Compound, Symmetry, Method, Remark, Top optical phonon [cm⁻¹]
tetragonal LiAlSe₂, P4̄m2, DFT-PBEsol, without LO-TO splitting, 427
Mg3NSb, Pm-3m, DFT-PBEsol, without LO-TO splitting, 453